According to r2SCAN, tetragonal Nb7Ge (P4/nmm) has a formation energy of -0.1 eV per atom.

According to PBE+D3, L12 NbRh3 has a formation energy of -0.5 eV per atom.

According to MS2, rhombohedral SrAgNiZn (R3m) (remark: doubtful: it includes the strain energy of another functional's geometry) has a formation energy of 0.0 eV per atom.

At the vdW-DF level, cubic KTlGeCl6 (F-43m) shows a formation energy of -1.6 eV per atom.

At the LDA level, orthorhombic La2Si3 (Imm2) shows a formation energy of -0.6 eV per atom.

At the HSEsol level, triclinic SrCu15ZnGa8Al7Te32 (P1) shows a formation energy of -0.5 eV per atom.

At the r2SCAN level, Rh2TaAl (P4/mmm) shows a formation energy of -0.9 eV per atom.

According to r2SCAN, hexagonal Hf6CoIn2 (P-62m) has a formation energy of -0.2 eV per atom.

According to r2SCAN+rVV10, trigonal Ra3As2S8 (P-3m1) has a formation energy of -1.3 eV per atom.

At the r2SCAN level, ScGa3Al2 (P4/mmm) shows a formation energy of -0.3 eV per atom.

According to r2SCAN, BaBiSnF7 (Pca21) has a formation energy of -3.0 eV per atom.

At the r2SCAN level, orthorhombic Li2PbTeO6 (Pnn2) shows a formation energy of -1.5 eV per atom.

At the LDA level, monoclinic In2HgTe2 (P2_1/m) (remark: doubtful: it includes the strain energy of another functional's geometry) shows a formation energy of -0.2 eV per atom.

At the r2SCAN+rVV10 level, Rb2PaUTe4 (P2/m) shows a formation energy of -1.2 eV per atom.

At the r2SCAN level, rhombohedral Pd6Al (R-3m) shows a formation energy of -0.3 eV per atom.

At the r2SCAN+D3(BJ) level, monoclinic Hf2PtSe3STe2 (Cm) shows a formation energy of -1.0 eV per atom.

According to r2SCAN, tetragonal InBH4 (P4_2/nmc) has a formation energy of 0.0 eV per atom.

According to r2SCAN, orthorhombic ScPdSi2 (Cmcm) has a formation energy of -0.7 eV per atom.

At the HSEsol level, BaSi2-type BaGe2 shows a formation energy of -0.6 eV per atom.

At the PBEsol level, monoclinic Ru3Rh2Al5 (P2/m) shows a formation energy of -0.8 eV per atom.

In experiments on In2Se3 (phase not stated), the formation enthalpy is -82 kcal/mol (298 K). At the r2SCAN+rVV10 level, orthorhombic In2Se3 (Imm2) (spin polarisation off) shows a formation energy of -0.7 eV per atom.

According to HSE06, hexagonal BaPdSb (P-6m2) has a formation energy of -1.1 eV per atom.

According to MS1, tetragonal Ti3MoC2N2 (P4mm) (remark: doubtful: it includes the strain energy of another functional's geometry) has a formation energy of -1.1 eV per atom.

At the HSE06 level, monoclinic SnNi2SeS2 (C2/m) (remark: doubtful: it includes the strain energy of another functional's geometry) shows a formation energy of -0.4 eV per atom.

At the r2SCAN level, rhombohedral Mg2Pt3Si (R-3m) shows a formation energy of -0.9 eV per atom.

According to r2SCAN, orthorhombic Ba3InGaGe2 (Imm2) has a formation energy of -0.7 eV per atom.

According to r2SCAN, orthorhombic InB3P2Sb2 (Cmm2) has a formation energy of 0.3 eV per atom.

At the r2SCAN level, hexagonal Ti10Ga3Sb3 (P-62m) shows a formation energy of -0.5 eV per atom.

At the r2SCAN level, tetragonal Sr4CaMg5 (P4/mmm) shows a formation energy of -0.1 eV per atom.

According to r2SCAN, monoclinic PdAu8In2 (C2/m) has a formation energy of -0.1 eV per atom.

According to r2SCAN, rhombohedral Ba3Sr3ScInIr2O12 (R32) has a formation energy of -2.5 eV per atom.

According to r2SCAN, tetragonal Ag2ZnGaS4 (I-4) has a formation energy of -0.5 eV per atom.